First-principles data

Crystal & Space group & Theory & Cell volume V [Å³] & Number of atoms in the cell \\
\hline
MoCrAl & I4mm & DFT-PBEsol & 82.74 & 6 \\